First-principles data

DFT-r2SCAN run on lanthanum dicarbide (space group I4/mmm), fixed CaC2 cell finished: electronic DOS in a window of about ±0.2 eV centered on the Fermi energy = 0.294 states/eV per atom, average electron speed at the Fermi level = 8.053 10⁵ m/s
DFT-r2SCAN run on U3MnSb5 (space group P63/mcm) finished: volumetric mass density = 9.90 g/cm3, E_compound − E_competing phases = -37 meV/atom, E_coh = 4.19 eV atom⁻¹, DOS(EF) = 0.53 per eV per atom
DFT-r2SCAN run on WFeP (space group Pnma) (remark: the magnetic order is undecided) finished: highest magnetic moment on any atom = 0.17 μB, saturation magnetisation μ_0M_s = 0.00 T, unsigned degree of spin polarisation at EF = 0.0 %, energy advantage of parallel spin alignment over the best alternative arrangement = -1 meV per magnetic atom
r2SCAN+U+rVV10 run on MnMoBr6 (space group R-3) finished: E_form = -0.82 eV atom⁻¹
DFT-PBEsol run on ordered Sn0.25Si0.75 (space group Fmm2), (001) in-plane biaxial strain of +0.5% finished: average volume per atom = 24.6 Å³ per atom
r2SCAN+rVV10 run on LaBS3 (space group Pna21), (100)-oriented surface finished: surface formation energy = 0.53 J m-2
PBE+D3(BJ) run on 2H-tin(IV) sulfide (space group P-3m1) finished: average volume per atom = 22.5 Å³ per atom
LAK run on thallium bismuth telluride (space group R-3m) finished: calculated electronic band gap = 0.62 eV